Compound	Symmetry	Method	Remark	Formation energy [eV per atom]
trigonal ZrTi2C3	P-3m1	DFT (PBE)	doubtful: it includes the strain energy of another functional's geometry	-0.9